DFT results

crystal	space group	theory	wavenumber of the lowest-lying optical phonon at the Brillouin zone centre (negative if imaginary) [cm-1]
AgCd2InS4	I-42m	DFT-r2SCAN	42.08